First-principles data

According to r2SCAN, VCrB3 (Cmcm) has a V 3d PDOS at EF (states/eV/V atom) of 0.55, a Cr 3d PDOS at EF (states/eV/Cr atom) of 0.84 and a B 2p PDOS at EF (states/eV/B atom) of 0.058.